DFT results

## α-lanthanum metaborate (LaB3O6)
r²SCAN results
molar heat capacity at constant volume at 50 K: 20 J/(mol K)
molar heat capacity at constant volume at 100 K: 57 J/(mol K)
molar heat capacity at constant volume at 200 K: 106 J/(mol K)
molar heat capacity at constant volume at 298 K: 142 J/(mol K)
molar heat capacity at constant volume at 600 K: 203 J/(mol K)
molar heat capacity at constant volume at 1000 K: 230 J/(mol K)

## CsSmCdSe3 [Cmcm]
r2SCAN+rVV10 results
molar heat capacity at constant volume at 50 K: 75.0 J/(mol K)
molar heat capacity at constant volume at 100 K: 119.4 J/(mol K)
molar heat capacity at constant volume at 200 K: 140.4 J/(mol K)
molar heat capacity at constant volume at 298 K: 145.2 J/(mol K)
molar heat capacity at constant volume at 600 K: 148.8 J/(mol K)
molar heat capacity at constant volume at 1000 K: 149.4 J/(mol K)

## KMoO2(AsO4) [Pnma]
r²SCAN results
molar heat capacity at constant volume at 50 K: 34.2 J/(mol K)
molar heat capacity at constant volume at 100 K: 80.1 J/(mol K)
molar heat capacity at constant volume at 200 K: 135.0 J/(mol K)
molar heat capacity at constant volume at 298 K: 165.6 J/(mol K)
molar heat capacity at constant volume at 600 K: 203.4 J/(mol K)
molar heat capacity at constant volume at 1000 K: 216.0 J/(mol K)

## C8H12Br4 [P21/c, #14]
r2SCAN+rVV10 results
molar heat capacity at constant volume at 50 K: 84 J/(mol K)
molar heat capacity at constant volume at 100 K: 127 J/(mol K)
molar heat capacity at constant volume at 200 K: 178 J/(mol K)
molar heat capacity at constant volume at 298 K: 230 J/(mol K)
molar heat capacity at constant volume at 600 K: 370 J/(mol K)
molar heat capacity at constant volume at 1000 K: 463 J/(mol K)

## ruthenium oxide Ru2O5 [C2/m, #12]
r²SCAN results
molar heat capacity at constant volume at 50 K: 13.3 J/(mol K)
molar heat capacity at constant volume at 100 K: 42.7 J/(mol K)
molar heat capacity at constant volume at 200 K: 95.9 J/(mol K)
molar heat capacity at constant volume at 298 K: 126.7 J/(mol K)
molar heat capacity at constant volume at 600 K: 159.6 J/(mol K)
molar heat capacity at constant volume at 1000 K: 168.7 J/(mol K)

## Sc3Se2S2 [C2/m, #12]
r²SCAN results
molar heat capacity at constant volume at 50 K: 33.6 J/(mol K)
molar heat capacity at constant volume at 100 K: 93.8 J/(mol K)
molar heat capacity at constant volume at 200 K: 145.6 J/(mol K)
molar heat capacity at constant volume at 298 K: 160.3 J/(mol K)
molar heat capacity at constant volume at 600 K: 170.8 J/(mol K)
molar heat capacity at constant volume at 1000 K: 173.6 J/(mol K)

## Ba2CaB6O12 [R-3c]
r²SCAN results
molar heat capacity at constant volume at 50 K: 69 J/(mol K)
molar heat capacity at constant volume at 100 K: 153 J/(mol K)
molar heat capacity at constant volume at 200 K: 248 J/(mol K)
molar heat capacity at constant volume at 298 K: 315 J/(mol K)
molar heat capacity at constant volume at 600 K: 428 J/(mol K)
molar heat capacity at constant volume at 1000 K: 481 J/(mol K)

## zircon-type europium orthovanadate (EuVO4)
r²SCAN results
molar heat capacity at constant volume at 50 K: 20.4 J/(mol K)
molar heat capacity at constant volume at 100 K: 54.0 J/(mol K)
molar heat capacity at constant volume at 200 K: 93.0 J/(mol K)
molar heat capacity at constant volume at 298 K: 112.8 J/(mol K)
molar heat capacity at constant volume at 600 K: 136.8 J/(mol K)
molar heat capacity at constant volume at 1000 K: 144.6 J/(mol K)

## strontium nickel phosphide SrNi2P4 [Fddd, #70]
r²SCAN results
molar heat capacity at constant volume at 50 K: 30.1 J/(mol K)
molar heat capacity at constant volume at 100 K: 78.4 J/(mol K)
molar heat capacity at constant volume at 200 K: 133.0 J/(mol K)
molar heat capacity at constant volume at 298 K: 153.3 J/(mol K)
molar heat capacity at constant volume at 600 K: 168.7 J/(mol K)
molar heat capacity at constant volume at 1000 K: 172.2 J/(mol K)

## ScMoO4 [Pbcn]
r2SCAN+U results
molar heat capacity at constant volume at 50 K: 10.8 J/(mol K)
molar heat capacity at constant volume at 100 K: 40.2 J/(mol K)
molar heat capacity at constant volume at 200 K: 87.6 J/(mol K)
molar heat capacity at constant volume at 298 K: 112.8 J/(mol K)
molar heat capacity at constant volume at 600 K: 138.6 J/(mol K)
molar heat capacity at constant volume at 1000 K: 145.2 J/(mol K)

## Y3AgGeS7 [P63, #173]
r²SCAN results
molar heat capacity at constant volume at 50 K: 73 J/(mol K)
molar heat capacity at constant volume at 100 K: 164 J/(mol K)
molar heat capacity at constant volume at 200 K: 247 J/(mol K)
molar heat capacity at constant volume at 298 K: 272 J/(mol K)
molar heat capacity at constant volume at 600 K: 293 J/(mol K)
molar heat capacity at constant volume at 1000 K: 296 J/(mol K)

## Zn4B6O12Te [I-43m, #217]
r²SCAN results
molar heat capacity at constant volume at 50 K: 41 J/(mol K)
molar heat capacity at constant volume at 100 K: 120 J/(mol K)
molar heat capacity at constant volume at 200 K: 239 J/(mol K)
molar heat capacity at constant volume at 298 K: 334 J/(mol K)
molar heat capacity at constant volume at 600 K: 481 J/(mol K)
molar heat capacity at constant volume at 1000 K: 536 J/(mol K)

## strontium calcium nitride SrCa2N2 [P-3m1, #164]
r²SCAN results
molar heat capacity at constant volume at 50 K: 25.5 J/(mol K)
molar heat capacity at constant volume at 100 K: 58.5 J/(mol K)
molar heat capacity at constant volume at 200 K: 95.5 J/(mol K)
molar heat capacity at constant volume at 298 K: 109.5 J/(mol K)
molar heat capacity at constant volume at 600 K: 120.5 J/(mol K)
molar heat capacity at constant volume at 1000 K: 123.0 J/(mol K)

## zinc nickel manganese fluoride ZnNiMnF6 [P-31c, #163]
r2SCAN+U results
molar heat capacity at constant volume at 50 K: 30.6 J/(mol K)
molar heat capacity at constant volume at 100 K: 90.9 J/(mol K)
molar heat capacity at constant volume at 200 K: 164.7 J/(mol K)
molar heat capacity at constant volume at 298 K: 193.5 J/(mol K)
molar heat capacity at constant volume at 600 K: 216.0 J/(mol K)
molar heat capacity at constant volume at 1000 K: 221.4 J/(mol K)

## 6R-tantalum diselenide (TaSe2)
r2SCAN+rVV10 results
molar heat capacity at constant volume at 50 K: 22.2 J/(mol K)
molar heat capacity at constant volume at 100 K: 48.6 J/(mol K)
molar heat capacity at constant volume at 200 K: 66.3 J/(mol K)

## strontium dialuminate (SrAl4O7) [C2/c, #15]
r²SCAN results
molar heat capacity at constant volume at 50 K: 24 J/(mol K)
molar heat capacity at constant volume at 100 K: 73 J/(mol K)
molar heat capacity at constant volume at 200 K: 150 J/(mol K)
molar heat capacity at constant volume at 298 K: 200 J/(mol K)
molar heat capacity at constant volume at 600 K: 264 J/(mol K)
molar heat capacity at constant volume at 1000 K: 286 J/(mol K)

## Zr3N4 [Fd-3m]
r²SCAN results
molar heat capacity at constant volume at 50 K: 17.5 J/(mol K)
molar heat capacity at constant volume at 100 K: 51.1 J/(mol K)
molar heat capacity at constant volume at 200 K: 105.0 J/(mol K)
molar heat capacity at constant volume at 298 K: 133.7 J/(mol K)
molar heat capacity at constant volume at 600 K: 161.7 J/(mol K)
molar heat capacity at constant volume at 1000 K: 170.1 J/(mol K)

## Mg-Ti-Al compound Mg3Ti2Al18 [Fd-3m, #227]
r²SCAN results
molar heat capacity at constant volume at 50 K: 74 J/(mol K)
molar heat capacity at constant volume at 100 K: 262 J/(mol K)
molar heat capacity at constant volume at 200 K: 451 J/(mol K)
molar heat capacity at constant volume at 298 K: 513 J/(mol K)
molar heat capacity at constant volume at 600 K: 557 J/(mol K)
molar heat capacity at constant volume at 1000 K: 568 J/(mol K)

## Ba2InO3Cl [P4/nmm, #129]
r²SCAN results
molar heat capacity at constant volume at 50 K: 49.0 J/(mol K)
molar heat capacity at constant volume at 100 K: 98.7 J/(mol K)
molar heat capacity at constant volume at 200 K: 140.0 J/(mol K)
molar heat capacity at constant volume at 298 K: 155.4 J/(mol K)
molar heat capacity at constant volume at 600 K: 169.4 J/(mol K)
molar heat capacity at constant volume at 1000 K: 172.9 J/(mol K)

## strontium yttrium iron oxide Sr3YFeO6 [R-3c, #167]
r2SCAN+U results
molar heat capacity at constant volume at 50 K: 40 J/(mol K)
molar heat capacity at constant volume at 100 K: 111 J/(mol K)
molar heat capacity at constant volume at 200 K: 196 J/(mol K)
molar heat capacity at constant volume at 298 K: 232 J/(mol K)
molar heat capacity at constant volume at 600 K: 263 J/(mol K)
molar heat capacity at constant volume at 1000 K: 270 J/(mol K)

## horváthite-(Y) (NaY(CO3)F2)
r²SCAN results
molar heat capacity at constant volume at 50 K: 28.0 J/(mol K)
molar heat capacity at constant volume at 100 K: 74.4 J/(mol K)
molar heat capacity at constant volume at 200 K: 123.2 J/(mol K)
molar heat capacity at constant volume at 298 K: 145.6 J/(mol K)
molar heat capacity at constant volume at 600 K: 175.2 J/(mol K)
molar heat capacity at constant volume at 1000 K: 188.8 J/(mol K)

## AgCuPSe4 [I-4, #82]
r2SCAN+rVV10 results
molar heat capacity at constant volume at 50 K: 70.0 J/(mol K)
molar heat capacity at constant volume at 100 K: 116.2 J/(mol K)
molar heat capacity at constant volume at 200 K: 151.9 J/(mol K)
molar heat capacity at constant volume at 298 K: 163.1 J/(mol K)
molar heat capacity at constant volume at 600 K: 171.5 J/(mol K)
molar heat capacity at constant volume at 1000 K: 173.6 J/(mol K)

## niobium (Nb) [Im-3m, #229]
r²SCAN results
molar heat capacity at constant volume at 50 K: 8.2 J/(mol K)
molar heat capacity at constant volume at 100 K: 17.7 J/(mol K)
molar heat capacity at constant volume at 200 K: 22.8 J/(mol K)
molar heat capacity at constant volume at 298 K: 23.9 J/(mol K)
molar heat capacity at constant volume at 600 K: 24.7 J/(mol K)
molar heat capacity at constant volume at 1000 K: 24.9 J/(mol K)
observed: heat capacity = 24.9 J/(mol K)

## rhombohedral perovskite praseodymium aluminate (PrAlO3)
r²SCAN results
molar heat capacity at constant volume at 50 K: 12.0 J/(mol K)
molar heat capacity at constant volume at 100 K: 33.0 J/(mol K)
molar heat capacity at constant volume at 200 K: 70.5 J/(mol K)
molar heat capacity at constant volume at 298 K: 92.0 J/(mol K)
molar heat capacity at constant volume at 600 K: 114.5 J/(mol K)
molar heat capacity at constant volume at 1000 K: 121.0 J/(mol K)

## ZnAlON [Pca21, #29]
r²SCAN results
molar heat capacity at constant volume at 50 K: 8.0 J/(mol K)
molar heat capacity at constant volume at 100 K: 24.0 J/(mol K)
molar heat capacity at constant volume at 200 K: 51.6 J/(mol K)
molar heat capacity at constant volume at 298 K: 69.6 J/(mol K)
molar heat capacity at constant volume at 600 K: 90.0 J/(mol K)
molar heat capacity at constant volume at 1000 K: 96.0 J/(mol K)

## monoclinic potassium hexafluoroyttrate (K3YF6)
r²SCAN results
molar heat capacity at constant volume at 50 K: 75 J/(mol K)
molar heat capacity at constant volume at 100 K: 146 J/(mol K)
molar heat capacity at constant volume at 200 K: 207 J/(mol K)
molar heat capacity at constant volume at 298 K: 227 J/(mol K)
molar heat capacity at constant volume at 600 K: 243 J/(mol K)
molar heat capacity at constant volume at 1000 K: 247 J/(mol K)

## calcium manganese sulfide Ca5MnS6 [C2/m, #12]
r²SCAN results
molar heat capacity at constant volume at 50 K: 56 J/(mol K)
molar heat capacity at constant volume at 100 K: 164 J/(mol K)
molar heat capacity at constant volume at 200 K: 252 J/(mol K)
molar heat capacity at constant volume at 298 K: 276 J/(mol K)
molar heat capacity at constant volume at 600 K: 293 J/(mol K)
molar heat capacity at constant volume at 1000 K: 298 J/(mol K)

## BaCuSF [P4/nmm]
r²SCAN results
molar heat capacity at constant volume at 50 K: 35.2 J/(mol K)
molar heat capacity at constant volume at 100 K: 65.2 J/(mol K)
molar heat capacity at constant volume at 200 K: 87.6 J/(mol K)
molar heat capacity at constant volume at 298 K: 94.0 J/(mol K)
molar heat capacity at constant volume at 600 K: 98.4 J/(mol K)
molar heat capacity at constant volume at 1000 K: 99.2 J/(mol K)

## orthorhombic samarium fluoride (SmF3)
r²SCAN results
molar heat capacity at constant volume at 50 K: 14.0 J/(mol K)
molar heat capacity at constant volume at 100 K: 41.2 J/(mol K)
molar heat capacity at constant volume at 200 K: 74.0 J/(mol K)
molar heat capacity at constant volume at 298 K: 86.4 J/(mol K)
molar heat capacity at constant volume at 600 K: 96.0 J/(mol K)
molar heat capacity at constant volume at 1000 K: 98.4 J/(mol K)
observed: SmF3 (phase not stated): heat capacity = 96.2 J/(mol K) (298 K)

## tetragonal silver iodide (AgI) [P4/nmm, #129]
r2SCAN+rVV10 results
molar heat capacity at constant volume at 50 K: 34.4 J/(mol K)
molar heat capacity at constant volume at 100 K: 44.8 J/(mol K)
molar heat capacity at constant volume at 200 K: 48.4 J/(mol K)
molar heat capacity at constant volume at 298 K: 49.2 J/(mol K)
molar heat capacity at constant volume at 600 K: 49.8 J/(mol K)
molar heat capacity at constant volume at 1000 K: 49.8 J/(mol K)
observed: AgI (phase not stated): heat capacity = 54.4 J/(mol K) (298 K)

## cesium hexachlorogermanate (Cs2GeCl6) [Fm-3m, #225]
r2SCAN+rVV10 results
molar heat capacity at constant volume at 50 K: 87.3 J/(mol K)
molar heat capacity at constant volume at 100 K: 151.2 J/(mol K)
molar heat capacity at constant volume at 200 K: 198.9 J/(mol K)
molar heat capacity at constant volume at 298 K: 211.5 J/(mol K)
molar heat capacity at constant volume at 600 K: 221.4 J/(mol K)
molar heat capacity at constant volume at 1000 K: 223.2 J/(mol K)

## L12 Mn3Ge
r²SCAN results
molar heat capacity at constant volume at 50 K: 19.6 J/(mol K)
molar heat capacity at constant volume at 100 K: 57.6 J/(mol K)
molar heat capacity at constant volume at 200 K: 85.6 J/(mol K)